SrMnGe (space group Amm2)
functional: DFT-LDA
GBT spin-spiral twist rate: 0 ° per nm